Within optB88-vdW, rhombohedral InO3H3 (R-3) is found to have a conventional cell volume (hexagonal axes) of 772.8 Å³ and a number of atoms in the cell of 84.
Within r2SCAN+D3(BJ), rhombohedral aluminum tungsten oxide Al6WO12 (R-3) is found to have a cell volume (hexagonal axes) of 511.7 Å³ and a number of atoms in the cell of 57.
Within LAK, rhombohedral Ag-Mg compound AgMg (R-3m) is found to have a conventional cell volume (hexagonal axes) of 118.7 Å³ and a number of formula units Z of 3.
monoclinic GaAlIn2ScN5 (Cm) was studied in PBEsol, where its cell volume equals 264.8 Å³ and its number of formula units Z equals 2.